DFT results

crystal; space group; system; theory; remark; result; observed
Bi2FeO6; P-1, triclinic; temperature: 300; r²SCAN; without scattering by spins; "κL along the highest-κ direction at 300 K (r2SCAN, BTE) 2.02 W/mK; κL (avg., isotopically pure, 300 K, r2SCAN-BTE) 1.75 W/mK; BTE-calculated LTC along the a axis at 300 K using r2SCAN 1.77 W/mK; b-axis lattice thermal conductivity at 300 K from the Boltzmann transport equation with r2SCAN 1.81 W/mK; κph ∥ c (300 K, BTE, r2SCAN) 1.81 W/mK"; -
C8H12Br2Se; C2/c; -; r²SCAN + SOC; -; "spin splitting of the valence band 0.00 meV; linear spin-splitting coefficient for holes 0.00 eV Å; spin-orbit-induced spin splitting in the conduction band 0.00 meV; k-linear conduction-band spin-splitting coefficient 0.00 eV Å"; -
4H-SiC–In0.8Nb0.2O1.7 interface; -; -; r²SCAN with hybrid band edges; "a learned potential made the glass; this method failed a lab check: barrier for electrons"; conduction-edge offset (In0.8Nb0.2O1.7 relative to 4H-SiC) -1.863 eV; -
PbSe(100) (Fm-3m)/B4C(010) (Cm); -; -; r²SCAN+rVV10 with HSE06 band edges; -; "valence band offset Ev(PbSe) − Ev(B4C) 1.47 eV; conduction band offset Ec(PbSe) − Ec(B4C) -2.00 eV"; -
HfMn2Se6; C2/m, monoclinic; -; r²SCAN+rVV10; -; "calculated direct band gap deformation potential ∂Eg,dir/∂ln V 0.42 eV; slope of ln(magnetic moment) vs. ln(volume) 0.31; bulk modulus B 27.5 GPa"; -
Al3Ge2La3; Cmcm, orthorhombic; -; r²SCAN; metallic, and in good metals electrons carry most of the heat; "B/G ratio 1.54; longitudinal sound velocity 4.90 km/s; shear wave velocity 2.89 km/s; Debye sound velocity vD 3.20 km/s; Debye temperature (ΘD) 324 K; theoretical minimum κL 0.69 W/mK"; -
Cs2CuMnS4; Fddd, orthorhombic; -; r²SCAN+rVV10; -; "m*h,a 0.35 mₑ; mh* (∥ c) 4.0 mₑ"; -
Ru3IrNi2; P3m1; -; PBEsol+SOC; -; electronic DOS in a window of about ±0.2 eV centered on the Fermi energy 1.264 states/eV per atom; -
WMo3; Fm-3m; -; r²SCAN; -; "F_vib including zero-point energy at 50 K 35 meV per atom; F_vib including zero-point energy at 100 K 33 meV per atom; F_vib including zero-point energy at 200 K 18 meV per atom; F_vib including zero-point energy at 298 K -7 meV per atom; F_vib including zero-point energy at 600 K -127 meV per atom; F_vib including zero-point energy at 1000 K -345 meV per atom"; -
HfPd2Zn; I4/mmm, tetragonal; -; r²SCAN; -; "Drude plasma frequency 2.47 eV; rms Fermi velocity ⟨v_F²⟩^(1/2) 3.88 ×10⁵ m/s; figure of merit ρ0λ 38.4 ×10⁻¹⁶ Ω m²; min. plasma freq. 2.30 eV; largest intraband plasma frequency 2.55 eV; ρ × λ (best axis) 31.7 ×10⁻¹⁶ Ω m²"; -
Ba2NbNdO6; Fm-3m, cubic; -; r²SCAN; -; "number of 5p electrons per barium atom in filled states 5.9; centre of gravity of the occupied Ba 5p states with respect to the top of the valence band -11.15 eV; number of 5d electrons per neodymium atom in filled states 1.4; centre of gravity of the occupied Nd 5d states with respect to the top of the valence band -2.29 eV; number of 4d electrons per niobium atom in filled states 2.5; centre of gravity of the occupied Nb 4d states with respect to the top of the valence band -3.15 eV"; -
TiO2-II; Pbcn; Al on Ti's site; DD-RSH-CAM; -; "(+/0) CTL above the VBM 0.85 eV; (0/-) CTL above the VBM 1.46 eV; (0/-) CTL below the CBM 3.42 eV"; -
Au14MgSn; Amm2, orthorhombic; -; r²SCAN; -; "⟨q_Bader⟩(Mg) 1.64 e; ⟨q_Bader⟩(Au) -0.16 e; ⟨q_Bader⟩(Sn) 0.60 e"; -
AgMg2Sr8; C2/m, monoclinic; -; r²SCAN; -; "G-modulus 7.2 GPa; Young's modulus E 18.7 GPa; ν 0.30; ρ 2.96 g/cm³; bulk modulus B 15.8 GPa; universal anisotropy index A^U 0.74"; -
LuO6Rb3Sb2; P-3m1, trigonal; -; r²SCAN; -; "energy above hull (E_hull) 0.0 meV per atom; cohesive energy 4.53 eV atom⁻¹; ρ 5.39 g/cm³; ΔHf (incl. SOC) -2.135 eV atom⁻¹"; -
La5Pb4; Pnma, orthorhombic; -; r²SCAN; -; "⟨V_Bader⟩(La) 26.9 Å3; ⟨V_Bader⟩(Pb) 44.6 Å3"; -
O3SrTi; P2_1/m, monoclinic; -; r²SCAN; -; highest LO frequency of the IR-active modes 904 cm-1; -
Mg5Pd10Si16; F-43m; (100) surface, ending in 2 Pd over 2 Mg and, on the other side, ending in 2 Si over 2 Si and MgPd4; r²SCAN; -; "mean specific surface energy 1.24 J/m^2; azimuthally averaged mean surface stress (tensile > 0) 1.8 N/m"; -
BeSiP2; I-42d; -; r²SCAN; -; "Fröhlich coupling constant α for holes 0.145; polaron binding energy for holes 9.6 meV; average longitudinal optical (LO) phonon energy 66 meV"; -
Al6C3N2; R-3m, rhombohedral; -; a fit to the RPA's screening (on r²SCAN's bands); -; inverse screening length 1.35 Å⁻¹; -
interface between Ni(111) and β-NaFeO2-type MgSiN2(100); -; -; r²SCAN+rVV10; this method failed its lab check; "ideal work of separation (W_sep) 2.32 J/m^2; W_adh (upper limit 2 × metal surface energy) 2.32 J/m^2; θc 93 °"; -
AuPd8Sb2; C2/m, monoclinic; -; r²SCAN; -; "small-sphere absorption in water over the 400–700 nm range 19 μm²/μm³; small-sphere absorption in water over the 700–1350 nm range 5.2 μm²/μm³"; -
GeNb; P2_13, cubic; -; r²SCAN; -; "Vzz at the Nb nucleus 1.72 ×10²¹ V/m²; niobium electric field gradient (EFG) asymmetry parameter 0.00; absolute value of the nuclear quadrupole coupling constant of niobium 13.3 MHz; position of the highest-frequency peak in the niobium NQR spectrum 2.22 MHz; Vzz at the Ge nucleus -7.67 ×10²¹ V/m²; germanium electric field gradient (EFG) asymmetry parameter 0.00"; -
B2O6ScV; R-3, rhombohedral; -; HSE06; -; calculated band gap 3.43 eV; -
CaF2; Fm-3m, cubic; fluorine-yttrium pair (F(i)–Y(Ca)); PBE0; "the host may rearrange around Y_Ca–F_i(-1); the host may rearrange around Y_Ca–F_i(-2)"; (-/2-) CTL above the VBM 9.67 eV; -
Ag4Ga3La2Mg; P-4m2, tetragonal; -; r²SCAN; -; "Drude plasma frequency 3.97 eV; rms Fermi velocity ⟨v_F²⟩^(1/2) 4.47 ×10⁵ m/s; figure of merit ρ0λ 15.2 ×10⁻¹⁶ Ω m²; min. plasma freq. 3.36 eV; largest intraband plasma frequency 4.24 eV; ρ × λ (best axis) 12.9 ×10⁻¹⁶ Ω m²"; -
Cl4GaLi(100); P2_1/c, monoclinic; terminated by Cl over Li; r²SCAN; -; Δz of surface Cl (positive away from the slab center) 0.02 Å; -
F2NP; Cmc2_1, orthorhombic; -; r²SCAN+rVV10 shifted to the HSE06 gap; -; "long-wavelength limit of the optical refractive index n∞ 1.53; ion-clamped dielectric constant 2.35; optical constant n at 589 nm 1.54; static electronic birefringence 0.152; birefringence at 589 nm 0.162; Abbe no. 71"; F2NP (P21/c): refractive index 1.46 (at 589 nm, greatest principal value)
Sc2IrNi3; R-3m; -; optB88-vdW; doubtful: it includes the strain energy of another functional's geometry; enthalpy of formation -0.69 eV atom⁻¹; -
Hf2Zr4TiN7; Cm; neutral N vacancy (site 6 of 7), 42-atom cell, from the pure elements; HSE06; doubtful: it includes the strain energy of another functional's geometry; E_f 3.32 eV; -
TiZn7Zr4; P-1, triclinic; -; r²SCAN; -; "⟨q_Bader⟩(Zr) 1.15 e; ⟨q_Bader⟩(Ti) 0.85 e; ⟨q_Bader⟩(Zn) -0.78 e"; -
Nb3TeI3Cl4; P3m1; -; r²SCAN+rVV10; -; "vacuum potential jump across the isolated layer 0.15 eV; layer thickness between outermost atomic planes 3.66 Å; layer strain upon isolation from the bulk 0.2 %; interlayer d-spacing of the bulk 6.60 Å; shortest interatomic distance between layers 3.61 Å"; -